First-principles data

HfCu2S3 (010) surface (P21/m), t_film = 3.6 Å / r²SCAN / surface electron affinity (EA) 4.10 eV
ZrNiF6 (Fm-3m) / r2SCAN+U / electric field gradient V_zz at Ni 0.00 ×10²¹ V/m² / electric field gradient V_zz at Zr -0.01 ×10²¹ V/m² / η of the EFG at Zr 0.00 / magnitude of e²qQ/h at the Zr site 0.044 MHz / maximum zirconium nuclear quadrupole resonance (NQR) frequency 0.013 MHz / electric field gradient V_zz at F 8.07 ×10²¹ V/m²